Within r²SCAN, Ba2Pt6GaP in R-3m is found to have an average Bader volume of Ba of 25.0 Å^3, an average Bader volume of Pt of 22.4 Å^3, an average Bader volume of Ga of 13.3 Å^3 and an average Bader volume of P of 13.2 Å^3.

Pd₆Ag₂Ge in P6̄2m was studied in r²SCAN, where its σ_abs/V for a small spherical nanoparticle in water at λ = 400–700 nm equals 19 μm²/μm³ and its σ_abs/V for a small spherical nanoparticle in water at λ = 700–1350 nm equals 4.9 μm²/μm³.

Within LDA, ZnInGaSnN₄ in Aem2 (Cm atomic arrangement with 100% mixed pairs) (remark: doubtful: it includes the strain energy of another functional's geometry) is found to have a formation energy of -0.32 eV/atom.

BiSbTe3 in R3m was studied in HSE06 + SOC, where its thermopower S (undoped, a direction, 600 K) equals -5 μV K⁻¹, its Seebeck coefficient Sc of the undoped material at room temperature equals 195 μV K⁻¹, its Seebeck coefficient Sc of the undoped material at 600 K equals 190 μV K⁻¹ and its Seebeck coefficient Sc of the undoped material at 900 K equals 171 μV K⁻¹.

HfSiO₄ in F4̄3m was studied in RPA@r²SCAN, where its formation energy equals -3.19 eV/atom. When HfSiO4 (hafnon (zircon structure), I41/amd) is measured, the formation enthalpy is -2050.6 kJ/mol (298 K, drop solution calorimetry).

Mg₂HfTiN₄ in P2/m was studied in HSE06 + SOC, where its intrinsic σ/τ along the most conductive axis at 900 K equals 0.00069 ×10¹⁸ per Ω m s, its intrinsic conductivity per relaxation time σ/τ at 900 K along the second most conductive axis equals 0.00066 ×10¹⁸ per Ω m s and its relaxation-time-normalized conductivity at 900 K (undoped, third-highest principal value) equals 0.00045 ×10¹⁸ per Ω m s.

Within PBEsol+DMFT, CoGa₂Al₆ in P6̄2m is found to have a maximum PM-phase persistent d-shell moment of 0.047 μB, a largest equal-time local magnetic moment of any d shell of 1.290 μB and a ratio of the quasiparticle effective mass to the band mass of 1.051.

Within r²SCAN, Mg₂In₃Sn₄ in C2/m is found to have an average Bader volume of Mg of 8.0 Å^3, an average Bader volume of In of 27.5 Å^3 and an average Bader volume of Sn of 35.4 Å^3.

IrAg₇ in Fm3̄m was studied in PBEsol, where its cell volume per atom equals 16.2 Å³ per atom.

Within r²SCAN, MgSnF₄ in Cmc2₁ is found to have an average partial charge on magnesium by Bader partitioning of 1.80 e, an average partial charge on tin by Bader partitioning of 1.63 e and an average partial charge on fluorine by Bader partitioning of -0.86 e.

Sr₃Y₄S₈ in C2/m was studied in r²SCAN+rVV10, where its interband imaginary permittivity ε″ at 3 eV equals 0.16 and its interband imaginary permittivity ε″ at 5 eV equals 4.0.

K₂Ir(IO₃)₆ in R3̄ was studied in HSE06, where its computed bandgap energy equals 1.79 eV.

BaScHO₂ in P3₂21 was studied in r²SCAN, where its formation energy relative to the convex hull equals 0.0 meV/atom, its E_coh equals 5.56 eV/atom and its theoretical density equals 4.97 g/cm3.

Within r²SCAN+U, Cs₂PbV₃F₁₂ in C2/m is found to have a net μ_spin (SOC) of 7.00 μB per formula unit.

TlSrVO₄ in P2₁2₁2₁ was studied in HSE06, where its ε_inf equals 4.01, its real part of the refractive index equals 2.00, its double refraction equals 0.068, its reflectivity below the band gap equals 0.112 and its electronic polarizability equals 13.3 Å³ per formula unit.

PdVSe₂ in C2/m (double counting: fixed, bands: r2scan, kelvin: 600) was studied in r²SCAN+DMFT at 600 K with a fixed double counting, where its magnetic-ion character at the poorer band edge in DMFT, set to 0 if gapless or if a wide band determines the gap equals 0.00 %.